[LDA] Rb2AuH in R-3m: computed E_g = 2.01 eV
[r²SCAN] RuRh5 in #65: ⟨V_Bader⟩(Ru) = 13.3 Å3, ⟨V_Bader⟩(Rh) = 13.7 Å3
[r2SCAN+rVV10] Ti5Se4(110) [I4/m]/BaCu2Se2(100) [Pnma] interface: shortest nearest-neighbor distance across the interface = 2.42 Å, interface dipole potential = -1.08 eV
[r2SCAN+rVV10] PbBiS2F in #129: basal-plane hole effective mass = 0.18 m_0, hole effective mass along [001] = 5.6 m_0